formula  symmetry  theory  remark  lattice thermal conductivity along a at 300 K by the Boltzmann equation in r2SCAN+U [W/(m K)]  lattice thermal conductivity along b at 300 K by the Boltzmann equation in r2SCAN+U [W/(m K)]  lattice thermal conductivity along c at 300 K by the Boltzmann equation in r2SCAN+U [W/(m K)]  lattice thermal conductivity in its best direction at 300 K by the Boltzmann equation in r2SCAN+U [W/(m K)]  mean lattice thermal conductivity with one isotope of each element at 300 K by the Boltzmann equation in r2SCAN+U [W/(m K)]
triclinic SrZnMnP2O8  #2  r2SCAN+U  without scattering by spins  2.40  2.11  2.15  2.44  2.21
monoclinic VHfO4  #12  r2SCAN+U  without scattering by spins  6.90  9.78  6.03  9.78  7.48